* V3AsSe3 (P63/m): DFT (r2SCAN) energy above the convex hull 59 meV/atom, cohesive energy of the solid 4.36 eV/atom, density of states at the Fermi level 0.54 per eV per atom, band value of the electronic specific heat coefficient 8.89 mJ/(mol K²), density 5.37 g/cm3
* Mg2Zn2Ga7 (C2/m): DFT (r2SCAN) energy above the convex hull 98 meV/atom, cohesive energy of the solid 2.38 eV/atom, density of states at the Fermi level 0.30 per eV per atom, band value of the electronic specific heat coefficient 7.8 mJ/(mol K²), density 5.46 g/cm3
* KIn₃Cr₂O₈(OH)₆ (R3̄m, No. 166): DFT (r2SCAN) heat capacity at 50 K and constant volume 91 J/(mol K), heat capacity at 100 K and constant volume 195 J/(mol K), heat capacity at 200 K and constant volume 335 J/(mol K), heat capacity at 298 K and constant volume 421 J/(mol K), heat capacity at 600 K and constant volume 533 J/(mol K), heat capacity at 1000 K and constant volume 580 J/(mol K)
* La₃Au₂Zn₃ (Cmcm, No. 63): DFT (r2SCAN) energy above the convex hull 38 meV/atom, cohesive energy of the solid 3.49 eV/atom, density of states at the Fermi level 0.79 per eV per atom, band value of the electronic specific heat coefficient 14.96 mJ/(mol K²), density 8.55 g/cm3, formation energy with SOC -0.628 eV/atom
* amorphous As–Se–S (33 at.% As, 53 at.% Se and 14 at.% S): r2SCAN+rVV10 (remark: a learned potential made the glass) phonon contribution to the entropy at 300 K 4.92 k_B per atom, phonon zero-point energy 28.2 meV/atom
* La₂RhPt₄Ga₃ (P4̄m2, No. 115): DFT (r2SCAN) energy above the convex hull 81 meV/atom, cohesive energy of the solid 5.42 eV/atom, density of states at the Fermi level 0.68 per eV per atom, band value of the electronic specific heat coefficient 15.9 mJ/(mol K²), density 11.84 g/cm3, formation energy with SOC -0.945 eV/atom
* La₇Ag₂Te₂ (Imm2, No. 44): DFT (r2SCAN) energy above the convex hull 40 meV/atom, cohesive energy of the solid 4.16 eV/atom, density of states at the Fermi level 0.74 per eV per atom, band value of the electronic specific heat coefficient 19.1 mJ/(mol K²), density 6.45 g/cm3, formation energy with SOC -0.725 eV/atom
* BaPdSn6 (P4/mmm): DFT (r2SCAN) energy above the convex hull 135 meV/atom, cohesive energy of the solid 3.50 eV/atom, density of states at the Fermi level 0.54 per eV per atom, band value of the electronic specific heat coefficient 10.16 mJ/(mol K²), density 6.81 g/cm3, formation energy with SOC -0.283 eV/atom